When C10H10Cl4MnN2 (C2/c) is calculated with r2SCAN+rVV10, the mass-specific isochoric heat capacity at 298 K is 0.818 J g⁻¹ K⁻¹.

When SrPt2Cu3 (P6/mmm) is calculated with DFT-r2SCAN, the average Bader volume per Sr atom is 17.2 Å³, the average Bader volume per Pt atom is 20.7 Å³ and the average Bader volume per Cu atom is 14.3 Å³.

We ran DFT-HSE06 on PbLaFe2O6 (Imm2) and found that its calculated band gap in one spin channel is 2.04 eV.

We ran r2SCAN+rVV10 on Zn2Si2SbAs3 (C2) and found that its volume is 22.6 Å^3/atom.

When Sn24O47 (Amm2) (treated as non-magnetic) is calculated with DFT-HSE06, the crystallographic density D_x is 6.91 g/cm^3.

When MgWSe4 (P2/c) is calculated with DFT-r2SCAN, the electronic density of states near the Fermi level (within about 0.4 eV) is 0.220 states/eV per atom.

When MgCu6Ge2 (P4/mmm) is calculated with DFT-r2SCAN, the ρλ figure of merit along the worst transport axis is 12.0 ×10⁻¹⁶ Ω m².

We ran DFT-r2SCAN on Sc2InSe (R3m) and found that its bare intraband plasma frequency ħω_p is 3.14 eV, its minimum unscreened plasma energy over polarizations is 2.51 eV, its lowest bulk plasmon energy is 6.20 eV, its −ε_1/ε_2 at 633 nm is 0.08, its fraction of incident sunlight absorbed by an opaque specimen is 48 % and its visible light transmittance of a 10 nm film is 34 %.